Computed values

SmCsSiS4 [P2_12_12_1, #19] | r2SCAN and r2SCAN+rVV10 | largest Pockels coefficient 0.67 pm/V | largest n3r 5.88 pm/V | largest n3r over the permittivity along the field 0.62 pm/V
ordered W0.5Mo0.5Se2 [P-6m2, #187] | r2SCAN and r2SCAN+rVV10 | largest Pockels coefficient 0.19 pm/V | largest n3r 11.0 pm/V | largest n3r over the permittivity along the field 0.72 pm/V